At the r2SCAN+U level, monoclinic Ca2CoO6Ta (P2_1/c, No. 14) shows a density ρ of 6.26 g/cc and a decomposition energy ΔE_d (compound minus competing phases) of 21 meV/atom.
At the hybrid DFT (HSE06) level, the (0001) surface of LiErSe2 (R-3m) (ending in half a plane of Li over Se, from the bulk band edges) (remark: 4f levels left out) shows a surface ionization energy of 4.8 eV.
At the optB86b-vdW level, orthorhombic Cl4Cs2Hg (Pnma, No. 62) shows an effective isotropic shear modulus μ of 3.77 GPa, a Young's modulus of a randomly oriented polycrystal of 10.3 GPa, an isotropic Poisson's ratio of 0.368, a c11 of 34.8 GPa, a c12 of 8.8 GPa and a c13 of 7.6 GPa.
At the HSEsol level, neutral As on the Sb site (As_Sb) in tetragonal As2Ga3Sb (P-4m2, No. 115) (supercell of 24 atoms) shows a calculated largest gap near E_F of 0.666 eV and a calculated energy of the lowest unoccupied state relative to the highest occupied state of 0.666 eV.
At the r2SCAN+rVV10 level, triclinic C20H20N10NiO2S4 (P-1, No. 2) shows a N 2p orbital occupancy per atom of 3.6, a DOS-weighted average of E − E_VBM over occupied N 2p states of -5.42 eV, a H 1s orbital occupancy per atom of 0.5, a DOS-weighted average of E − E_VBM over occupied H 1s states of -7.45 eV, a S 3p orbital occupancy per atom of 4.3 and a DOS-weighted average of E − E_VBM over occupied S 3p states of -2.98 eV.
At the DFT (r2SCAN) level, cubic HfPt2Zn (Fm-3m, No. 225) shows a volume-normalized absorption cross section of a small nanosphere in water (400–700 nm) of 28 μm²/μm³ and a volume-normalized absorption cross section of a small nanosphere in water (700–1350 nm) of 2.3 μm²/μm³.
At the r2SCAN+rVV10 level, tetragonal Cl5ORb2Tc (I4mm, No. 107) shows a V/N of 26 Å³ per atom.
At the r2SCAN+U level, orthorhombic CrMoO4 (Cmmm, No. 65) shows a V/N of 11 Å³ per atom.
At the hybrid DFT (HSE06) level, Ag vacancy in AgNiSbS3 (P212121) (remark: further charges may be stable) shows a (-1/0) level relative to the valence band maximum of 0.07 eV and a (-1/0) level's depth below the conduction band minimum of 1.66 eV.
At the DFT-PBEsol level, trigonal Al2Co3Cu (P3m1, No. 156) (at p = 4.5 GPa) shows a unit-cell parameter a of 2.581 angstrom, a c lattice constant of 11.81 angstrom, a density ρ of 7.172 g/cc, an avg. NN distance r_NN of 2.436 angstrom, a shortest bond length from Cu to its first coordination sphere of 2.499 angstrom and a distance from copper to the furthest atom in its first coordination sphere of 2.581 angstrom.
According to DFT (r2SCAN), tetragonal Ag2Y3Zn (P4/mmm, No. 123) has an Y 4d orbital occupancy per atom of 2.3, a normalized first moment of the occupied Y 4d projected density of states about E_F of -1.85 eV, an Ag 4d orbital occupancy per atom of 9.7, a normalized first moment of the occupied Ag 4d projected density of states about E_F of -5.27 eV, a Zn 3d orbital occupancy per atom of 9.9 and a normalized first moment of the occupied Zn 3d projected density of states about E_F of -7.20 eV.
According to DFT (r2SCAN), orthorhombic Al3Hf2NiRh2Ti (Amm2, No. 38) has a Hf 5d orbital occupancy per atom of 3.0, a normalized first moment of the occupied Hf 5d projected density of states about E_F of -2.66 eV, a Ti 3d orbital occupancy per atom of 2.8, a normalized first moment of the occupied Ti 3d projected density of states about E_F of -1.97 eV, a Ni 3d orbital occupancy per atom of 8.9 and a normalized first moment of the occupied Ni 3d projected density of states about E_F of -2.28 eV.
At the DFT (r2SCAN) level, orthorhombic Co3Ga3V2 (Immm, No. 71) shows an ω_p of 3.03 eV, a v_F,rms of 3.37 ×10⁵ m/s, a bulk resistivity × electron mean free path of 19.5 ×10⁻¹⁶ Ω m², a minimum plasma frequency of 1.00 eV, an ω_p,max of 4.07 eV and a ρ × λ (best axis) of 10.9 ×10⁻¹⁶ Ω m².
According to r2SCAN+rVV10 shifted to the HSE06 gap, triclinic C11H17ClO2 (P-1, No. 2) has a lowest photon energy with direct absorption coefficient α_dir ≥ 1 μm⁻¹ of 5.64 eV, a calculated absorption onset energy minus bandgap of 0.05 eV, a lowest photon energy with direct absorption coefficient α_dir ≥ 10 μm⁻¹ of 5.65 eV, a direct contribution to the absorption coefficient at 589 nm of 0.00 per μm and an ideal solar cell efficiency η (thickness L = 0.5 μm, direct absorption) of 0.0 %.
At the DFT-PBEsol level, orthorhombic As2SSc3 (Immm, No. 71) shows an elastic shear modulus of 65 GPa and an E-modulus of 159 GPa.
According to DFT (r2SCAN), largely disordered Au3Al on amorphous Al2O3 with 4.5 O/nm² between them (remark: a learned potential made the glass; this method failed its lab check) has an effective workfunction Φ_eff of 5.331 eV.
According to DFT (r2SCAN), Nb at the Ta position (Nb_Ta) in cubic Ta3W5 (Im-3m, No. 229) (on 1 of 12 sublattice sites) has a substitution energy E_sub of 0.1 eV.
At the HSE06 + spin-orbit coupling level, AgScSeS (R3m) shows an undoped electrical conductivity over relaxation time along the a axis at 900 K of 0.00012 ×10¹⁸ per Ω m s and an intrinsic c-axis conductivity normalised by the relaxation time τ at 900 K of 6.8e-05 ×10¹⁸ per Ω m s.
At the hybrid DFT (HSE06) level, S at the Al position (S_Al) in non-crystalline O0.6Al0.4 (mean of the individual site values) (remark: this method failed its lab check; a learned potential made the glass) shows a Hubbard correlation energy U_eff of the center with charge +2 of -2.05 eV and a Hubbard correlation energy U_eff of the center with charge +1 of 3.05 eV.
At the r2SCAN+rVV10 level, Pb(001) on SnO2-ended BaSnO3(001) (cubic perovskite structure) shows a vertical distance across the interface of 2.25 angstrom.
At the DFT (r2SCAN) level, a (101)-oriented surface of tetragonal BaLa2O5Pd (P4/mbm, No. 127) shows a surface energy σ of 1.1 J m⁻².
At the DFT (r2SCAN) level, orthorhombic HfNTi (Cmmm, No. 65) shows an enthalpy of formation of -1.4 eV atom⁻¹.
At the hybrid DFT (HSE06) level, triclinic Fe3O24P6TiV2 (P1, No. 1) shows a magnitude of the largest Fe magnetic moment within atomic spheres of 4.02 Bohr magnetons and a magnitude of the largest V magnetic moment within atomic spheres of 2.25 Bohr magnetons.
At the DFT (r2SCAN) level, LaYNi2 (Amm2) shows a D(E_F) of 0.69 per eV per atom.
According to DFT (r2SCAN), trigonal AgAl2 (P3m1, No. 156) has a D(E_F) of 0.29 per eV per atom.
At the DFT (r2SCAN) level, LaCuS2 (P21/c) shows a phonon cutoff frequency of 311 cm⁻¹, an ω_LO,max at Γ of 311 cm⁻¹, an average phonon wavenumber of 170 cm⁻¹, a first-moment Debye temperature of 325 K, a widest gap in the phonon density of states of 15 cm⁻¹ and a zero-point vibrational energy of 31.6 meV/atom.
At the Meep, on r2SCAN with the gap of HSE06 level, hexagonal Cd3NdP3 (P6_3/mmc, No. 194) shows a wire-grid polarizer extinction ratio at 193 nm of 17.7 dB and a WGP transmission T (λ = 193 nm) of 32 %.
At the r2SCAN+rVV10 level, Ca4Al2Sb2Te3 (P63/mmc) shows a calculated E_g^dir of 1.57 eV.
According to r2SCAN+rVV10, triclinic C14H8Mn2N12W (P-1, No. 2) has an energy above hull (E_hull) of 292 meV/atom, an E_coh of 5.35 eV atom⁻¹, a density ρ of 2.22 g/cc and an E_form (SOC) of 0.049 eV atom⁻¹.
At the r2SCAN+rVV10 level, tetragonal Au2BaBi2 (I4/mmm, No. 139) shows a NN Au–Au separation of 2.65 angstrom, a NN Au–Bi separation of 3.01 angstrom and a NN Ba–Au separation of 3.59 angstrom.
According to DFT (r2SCAN), orthorhombic CsF8Hg2 (Immm, No. 71) has a Hg 5d partial density of states at the Fermi level per eV per Hg atom of 0.36 and a F 2p partial density of states at the Fermi level per eV per F atom of 0.19.
According to PBE0, AlB2-type B2U has an enthalpy of formation of -0.7 eV atom⁻¹. In the lab, B2U (P6/mmm) shows a formation enthalpy of -164.43 kJ/mol, or -0.56807 eV/atom (298 K).